We ran r2SCAN+rVV10 on Y6BiAs3P2 (C2/m) and found that its elastic constant (C11) is 181 GPa, its elastic constant (C12) is 28.5 GPa, its elastic constant (C13) is 32.0 GPa, its elastic constant (C22) is 148 GPa, its elastic constant (C23) is 65.6 GPa and its elastic constant (C33) is 146 GPa. We ran r2SCAN on TiNb3Mo (Cm) and found that its bulk modulus is 176 GPa.